formula  space group  theory  result
Y3Pd2Zn  P-3m1  r²SCAN  interband ε2 (3 eV) 5.7; interband ε2 (5 eV) 9.3
Zr3Ir  Cmcm  r²SCAN  interband ε2 (0.5 eV) 95; interband ε2 (0.75 eV) 66; interband ε2 (1 eV) 48; interband ε2 (1.25 eV) 39; interband ε2 (1.5 eV) 33; interband ε2 (2 eV) 22
ScRh4B4  P42/nmc  r²SCAN  interband ε2 (3 eV) 15; interband ε2 (5 eV) 9.6
Mg2Ir2Al  P4/mbm  r²SCAN  interband ε2 (3 eV) 12; interband ε2 (5 eV) 8.8
CaScZr2N4  Imma  r²SCAN  interband ε2 (3 eV) 4.9; interband ε2 (5 eV) 4.3
Sc4Rh5Cu  P4/mmm  r²SCAN  interband ε2 (0.5 eV) 96; interband ε2 (0.75 eV) 48; interband ε2 (1 eV) 34; interband ε2 (1.25 eV) 27; interband ε2 (1.5 eV) 22; interband ε2 (2 eV) 13
MgHfRh2Ga2  P-3m1  r²SCAN  interband ε2 (3 eV) 12; interband ε2 (5 eV) 7.3
Ca2In3Sn4  C2/m  r²SCAN  interband ε2 (0.5 eV) 98; interband ε2 (0.75 eV) 63; interband ε2 (1 eV) 48; interband ε2 (1.25 eV) 45; interband ε2 (1.5 eV) 45; interband ε2 (2 eV) 26
Sr5Ge5Si2  C2/m  r²SCAN  interband ε2 (0.5 eV) 27; interband ε2 (0.75 eV) 18; interband ε2 (1 eV) 13; interband ε2 (1.25 eV) 11; interband ε2 (1.5 eV) 15; interband ε2 (2 eV) 14
Sr5Mg4Ga  P4/mmm  r²SCAN  interband ε2 (0.5 eV) 65; interband ε2 (0.75 eV) 23; interband ε2 (1 eV) 14; interband ε2 (1.25 eV) 13; interband ε2 (1.5 eV) 10; interband ε2 (2 eV) 12
La4GaAsSe2  P2/m  r2SCAN+rVV10  interband ε2 (3 eV) 5.7; interband ε2 (5 eV) 7.2
Ba3Zn2Sn3  Cmcm  r²SCAN  interband ε2 (0.5 eV) 11; interband ε2 (0.75 eV) 13; interband ε2 (1 eV) 19; interband ε2 (1.25 eV) 18; interband ε2 (1.5 eV) 16; interband ε2 (2 eV) 17
Ba4AgIn2  I4/mmm  r²SCAN  interband ε2 (0.5 eV) 44; interband ε2 (0.75 eV) 35; interband ε2 (1 eV) 24; interband ε2 (1.25 eV) 17; interband ε2 (1.5 eV) 12; interband ε2 (2 eV) 8.3
CaCuAgSi2  I-4m2  r²SCAN  interband ε2 (0.5 eV) 18; interband ε2 (0.75 eV) 21; interband ε2 (1 eV) 20; interband ε2 (1.25 eV) 11; interband ε2 (1.5 eV) 10; interband ε2 (2 eV) 7.4
LaRuPF  P4/nmm  r²SCAN  interband ε2 (0.5 eV) 2.7; interband ε2 (0.75 eV) 3.8; interband ε2 (1 eV) 6.7; interband ε2 (1.25 eV) 7.0; interband ε2 (1.5 eV) 8.4; interband ε2 (2 eV) 15
Hf4N3  I4/mmm  r²SCAN  interband ε2 (0.5 eV) 49; interband ε2 (0.75 eV) 46; interband ε2 (1 eV) 36; interband ε2 (1.25 eV) 28; interband ε2 (1.5 eV) 19; interband ε2 (2 eV) 14